Formula, Symmetry, System, Theory, Remark, Result
monoclinic zirconium(IV) oxide, "P21/c, No. 14", Si–Hf defect pair (Si(Zr)–Hf(Zr)), HSE06, some electrons of Hf_Zr–Si_Zr(-2) may be the host's own, (-/2-) defect level above the top of the valence band 4.83 eV; (-/2-) defect level below the bottom of the conduction band 0.38 eV
Tl3PmBi2S6, "C2/m, No. 12", -, r²SCAN+rVV10, -, Pm–S nearest-neighbor distance 2.82 Å; Bi–S nearest-neighbor distance 2.83 Å; Tl–S nearest-neighbor distance 3.19 Å
Ti6CN2, "P42/mnm, No. 136", -, r²SCAN with the coupling to phonons, -, "Sommerfeld coefficient γ (r2SCAN, SOC-corrected where applicable) 13.89 mJ/(mol K²)"
BaNi4Ga6, P-6m2, "neutral Ga vacancy (12-fold site), 33-atom cell, from the pure elements", HSE06, doubtful: it includes the strain energy of another functional's geometry, formation energy E_f 1.6 eV
MgGa2V3O8, C2/m, "(001) surface, ending in Ga over 4 O, from the bulk band edges", r2SCAN, -, E_vac − E_VBM 4.3 eV
Er2O2(CN2), P-3m1, -, r2SCAN, -, highest infrared-active longitudinal optical mode frequency 2236 cm-1
YCrNpO6, "P-31c, No. 163", -, r2SCAN, -, site-projected magnetic moment of Cr 2.31 μ_B; site-projected magnetic moment of Np 1.18 μ_B; site-projected magnetic moment of O -0.04 μ_B
MgZr3Zn4, "I4/mmm, No. 139", -, r2SCAN, -, Drude plasma frequency 2.80 eV; rms Fermi velocity ⟨v_F²⟩^(1/2) 3.89 ×10⁵ m/s; resistivity–mean free path product (ρλ) 26.5 ×10⁻¹⁶ Ω m²; smallest principal plasma frequency 2.42 eV; maximum Drude plasma frequency 2.97 eV; electrical resistivity times electron mean free path (ρ·λ) for transport along the best axis 23.1 ×10⁻¹⁶ Ω m²
Ir2AuB2, I4/mmm, -, r2SCAN, -, interband ε2 at 3 eV 15; interband ε2 at 5 eV 8.0
Pnma Ba3GeO(010)/F-43m BN(110) junction, -, -, r²SCAN+rVV10 with HSE06 band edges, -, barrier height for holes going from the film to the substrate 3.73 eV; barrier height for electrons going from the substrate to the film -1.48 eV
RbTlCaF4, I4mm, -, r2SCAN, -, principal EFG component Vzz at the Ca site 0.67 ×10²¹ V/m²; Ca quadrupolar asymmetry parameter ηQ 0.00; modulus of the calcium nuclear quadrupole coupling e²Qq/h 0.661 MHz; highest nuclear quadrupole resonance frequency of calcium 0.142 MHz
Ba2RhNbO6, "Fm-3m, No. 225", -, r2SCAN, -, ΔE_hull 12 meV/atom; cohesive energy of the solid 5.97 eV per atom; crystal density 7.08 g/cm3
CaMnN2, "Pnma, No. 62", -, r2SCAN, -, Ca 3d projected DOS at the Fermi level (states/eV per Ca atom) 0.076; Mn 3d projected DOS at the Fermi level (states/eV per Mn atom) 0.60; N 2p projected DOS at the Fermi level (states/eV per N atom) 0.19
CrFeRh, I4mm, -, r2SCAN, "metallic, and in good metals electrons carry most of the heat", ratio of bulk to shear moduli (K/G) 2.25; longitudinal wave velocity 5.42 km/s; shear wave velocity 2.86 km/s; average sound speed v_avg 3.20 km/s; Debye temperature TD 401 K; minimum lattice thermal conductivity 1.1 W/mK
Sc2CuSb, "Amm2, No. 38", -, r2SCAN, -, atomic volume 21 A^3/atom
Y2NiGa2, "C2/m, No. 12", -, r2SCAN, -, interband ε2 at 0.5 eV 56; interband ε2 at 0.75 eV 40; interband ε2 at 1 eV 32; interband ε2 at 1.25 eV 26; interband ε2 at 1.5 eV 23; interband ε2 at 2 eV 14
Gd6Si3B, "Amm2, No. 38", -, r2SCAN, -, crystal density 7.40 g/cm3; decomposition energy ΔEd (compound minus competing phases) 135 meV/atom; cohesive energy of the solid 4.97 eV per atom; density of states at the Fermi level 0.69 per eV per atom
Ni12IrPt3, P4/mmm, -, r2SCAN, -, atomic volume 12 A^3/atom
Ag2PdPt3S8, "P2/m, No. 10", T/K = 600, r2SCAN, -, κL 2.2 W/mK; lattice thermal conductivity without isotope scattering 2.2 W/mK; κph with boundary scattering for 100 nm grains 1.5 W/mK; phonon thermal diffusivity Dph 1.1 mm²/s; heat capacity at constant volume (Cv) 2.07 MJ/(m³ K); anharmonic phonon linewidth as a percentage of phonon frequency (weighted by heat capacity) 2.7
La2Rh2Au, "P4/mbm, No. 127", -, r2SCAN, -, ⟨V_Bader⟩(La) 20.6 Å³; ⟨V_Bader⟩(Rh) 21.7 Å³; ⟨V_Bader⟩(Au) 26.8 Å³
C3H8N10O4, P-1, -, r²SCAN+rVV10 shifted to the HSE06 gap, -, RI (long-wavelength limit) 1.77; high-frequency relative permittivity 3.13; real part of the complex refractive index at 589 nm 1.83; long-wavelength refractive-index anisotropy 0.327; birefringence Δn at 589 nm 0.371; Abbe value 16
La5SbS4, I4/mmm, -, r²SCAN+rVV10, -, C11 128 GPa; C12 79.6 GPa; C13 21.5 GPa; C33 191 GPa; C44 24.4 GPa; C66 84.3 GPa
Mg16IrAl12, "R3m, No. 160", -, r2SCAN, -, Ir 5d projected DOS at the Fermi level (states/eV per Ir atom) 0.42; Al 3p projected DOS at the Fermi level (states/eV per Al atom) 0.29
Cs2ZnFe3F12, "C2/m, No. 12", -, HSE06, -, calculated minimum direct band gap 1.24 eV